DFT results

compound	space group	functional	E_form [eV/atom]
Na2ScInO4 (sodium scandium indium oxide)	P2/m	r2SCAN	-2.5
CuSrO6I	P312	r2SCAN	-1.2
Cd2GeSiN4	I-4	MACE-MPA-0+D3(BJ) (machine-learned potential)	-0.4
Ba3RuO5	P4/ncc	r2SCAN	-2.2
KHgS2O8	P-3	r2SCAN	-1.3
Fe2PdS4	P-1	r2SCAN+rVV10	-0.4
intermetallic Zr4Cr	R-3m	r2SCAN	0.2
Ag2HgSiTe3Se	Cm	r2SCAN+rVV10	-0.1